## NaCa2TiCl8 [P2/m, monoclinic]
r2SCAN+U+rVV10 results
unit-cell volume (Z = 1): 304.9 Å³

## YIn2AlN4 [I-4m2, tetragonal]
r²SCAN results
volume of the conventional unit cell: 196.2 Å³
number of atoms in the cell: 16